Simulation summary

Calculations on rubidium hexafluorotantalate (space group Fm$\bar{3}$m, cubic) with PBE yield an average volume per atom of 27 Å³/atom.
With HSE06, we obtain for Mn$_{7}$O$_{8}$ (space group C2, monoclinic) a HSE06 band gap of 1.62 eV.
With r2SCAN, we obtain for LaAuSb$_{2}$ (space group P4/nmm, tetragonal) (element: Au) a mean Au 4f7/2 core-level shift due to screening of 0.17 eV.
With HSE06, we obtain for MgMn$_{4}$Se$_{5}$ (space group P6$_{3}$/mmc, hexagonal) a calculated minimum direct band gap of 2.89 eV.
Calculations on HfSn$_{2}$SeS$_{5}$ (space group P3m1, trigonal) with an optimally tuned hybrid with spin-orbit coupling yield a calculated bandgap of 1.5 eV.
Calculations on CuGaSe$_{2}$:Zn (N_Zn = 10^16.2 cm⁻³, T$_{growth}$ = 580 °C, anion share = 1, Cu share = 1) with r2SCAN yield an E$_{A}$ − E$_{V}$ of 0.0408 eV, a log10 of the compensating charge concentration in cm⁻³ of 18.41 and a dopant supersaturation of -0.916 eV.
Calculations on manganese(II) selenide(001) surface (space group Fm$\bar{3}$m, cubic) (thickness t = 13.1 Å) with PBEsol (remark: not the ground state) yield an average nearest-neighbor distance ⟨d$_{NN}$⟩ of 2.583 Å, a z$_{max}$ − z$_{min}$ of the slab's atomic positions of 10.70 Å and a minimum atomic pair distance r$_{min}$ of 2.549 Å.
Calculations on Ta2CuAl (space group P4/mmm) with EAM (force field) (remark: doubtful: it relaxed to a cell whose proportions differ from the given one's by over 8%) yield a lowest ω$_{opt}$(Γ) (< 0 if imaginary) of 73.75 1/cm.
With HSE06 with spin-orbit coupling, we obtain for InGaTe$_{2}$ (space group R3m, rhombohedral) an E$_{g}$,dir − E$_{g}$ (HSE06+SOC) of 0.18 eV and a decrease in the HSE06 bandgap on including SOC of 0.12 eV.
Calculations on Mn$_{6}$AgZnC$_{2}$ (space group Fm$\bar{3}$m, cubic) with r2SCAN yield an average volume per atom of 13 Å³/atom.
With r2SCAN, we obtain for Zn$_{2}$ScNbO$_{6}$ (space group R3, rhombohedral) a stabilisation energy of the polar phase relative to the non-polar reference of 14.9 meV atom⁻¹ and a polarization switching barrier of 14.9 meV atom⁻¹.
With r2SCAN, we obtain for AgGe2SbTe4 (space group R-3m) an average volume per atom of 28 Å³/atom.